Computed values

[r2SCAN] ordered Ba0.75Ca0.25Al2 in #160: E above hull = 71 meV per atom, cohesive energy of the solid = 3.32 eV/atom, density of states at the Fermi level = 0.50 per eV per atom, bare Sommerfeld coefficient = 3.51 mJ/(mol K²), D_calc = 3.76 g/cm^3
[r²SCAN+rVV10] GaY4Te2S in #10: E above hull = 24 meV per atom, cohesive energy of the solid = 5.14 eV/atom, density of states at the Fermi level = 0.39 per eV per atom, bare Sommerfeld coefficient = 7.44 mJ/(mol K²), D_calc = 5.64 g/cm^3, formation energy with SOC = -1.578 eV/atom
[r²SCAN+rVV10] CaCuVTe3 in P21/m: 50 K vibrational entropy = 37.8 J/(mol K), 100 K vibrational entropy = 100.8 J/(mol K), 200 K vibrational entropy = 190.2 J/(mol K), 298 K vibrational entropy = 246.6 J/(mol K), 600 K vibrational entropy = 349.8 J/(mol K), 1000 K vibrational entropy = 425.4 J/(mol K)
[PBEsol+DMFT] Al4Co2Ru3Ta (010) in #38, film 4.2 angstroms in thickness: Sommerfeld constant = 51.59 mJ/(mol K²)
[r2SCAN] Cu2Hf2Mg in #127: E above hull = 37 meV per atom, cohesive energy of the solid = 4.55 eV/atom, density of states at the Fermi level = 0.69 per eV per atom, bare Sommerfeld coefficient = 8.15 mJ/(mol K²), D_calc = 9.63 g/cm^3, formation energy with SOC = -0.111 eV/atom
[a learned potential, harmonic, at constant volume, without any electrons' part, on a structure that the potential relaxed and DFT didn't] Ta2ZrC2 in #166: harmonic vibrational heat capacity at T = 298 K using a machine-learning force field (MLFF) = 95.0 J/(mol K)
[r²SCAN+rVV10] Au2LaKSb2 in #164: E above hull = 0.0 meV per atom, cohesive energy of the solid = 3.90 eV/atom, density of states at the Fermi level = 0.15 per eV per atom, bare Sommerfeld coefficient = 2.10 mJ/(mol K²), D_calc = 7.88 g/cm^3, formation energy with SOC = -0.848 eV/atom
[r2SCAN] Pr2Sn2O7 in Fd-3m: 50 K vibrational entropy = 15 J/(mol K), 100 K vibrational entropy = 57 J/(mol K), 200 K vibrational entropy = 148 J/(mol K), 298 K vibrational entropy = 228 J/(mol K), 600 K vibrational entropy = 395 J/(mol K), 1000 K vibrational entropy = 529 J/(mol K)
[PBEsol+DMFT] NiLaGeN (100) in #129, film 5.7 angstroms in thickness: Sommerfeld constant = 3.740 mJ/(mol K²)
[r²SCAN+rVV10] BiSnY4Se2 in #10: E above hull = 36 meV per atom, cohesive energy of the solid = 5.13 eV/atom, density of states at the Fermi level = 0.26 per eV per atom, bare Sommerfeld coefficient = 4.88 mJ/(mol K²), D_calc = 6.42 g/cm^3, formation energy with SOC = -1.527 eV/atom
[PBEsol] CoScC2 in #38: lowest ω_opt(Γ) (< 0 if imaginary) = 224.3 1/cm, isotropically averaged linear thermal expansion coefficient (TEC) at 300 K = 7.320 ppm/K, Grüneisen parameter at 300 K = 1.317, isobaric heat capacity at 300 K = 73.32 J/(mol K), entropy at 298.15 K = 68.36 J/(mol K)
[r²SCAN+DMFT at 600 K with a fixed double counting, paramagnetic] β-MoB2: paramagnetic DMFT band gap = 0.0 eV, correlation-induced mass enhancement calculated with DMFT = 1.09, Sommerfeld parameter γ per f.u. in dynamical mean-field theory (DMFT) = 2.2 mJ/(mol K²), largest instantaneous local magnetic moment along one axis from DMFT = 1.72 μB, largest persistent on-site moment along one axis in the paramagnetic DMFT solution = 0.09 μB; vs experiment: MoB2 (phase not stated): band gap 0 eV (a metal, no gap), Sommerfeld coefficient 3.39 mJ/(mol K²)
[r2SCAN] Ga2Sr8Ge in #12: E above hull = 50 meV per atom, cohesive energy of the solid = 2.49 eV/atom, density of states at the Fermi level = 0.39 per eV per atom, bare Sommerfeld coefficient = 10.0 mJ/(mol K²), D_calc = 3.64 g/cm^3
[r²SCAN+rVV10] amorphous aluminum silicon oxynitride (Al0.72Si0.28O0.82N0.547) (remark: a learned potential made the glass): vibrational entropy (300 K) = 1.46 k_B per atom, energy of zero-point motion = 97.4 meV per atom
[r²SCAN+U, quasi-harmonic to first order, at constant pressure, with the electrons' part, if any] CuO in P42/m: heat capacity at constant pressure at 300 K (r2SCAN+U) = 40.0 J/(mol K); vs experiment: CuO (C2/c): heat capacity 42.2 J/(mol K) (298 K, printed as molar C_V)
[r2SCAN] NbNiAs in Pnma: E above hull = 0.0 meV per atom, cohesive energy of the solid = 5.24 eV/atom, density of states at the Fermi level = 0.15 per eV per atom, bare Sommerfeld coefficient = 1.08 mJ/(mol K²), D_calc = 8.87 g/cm^3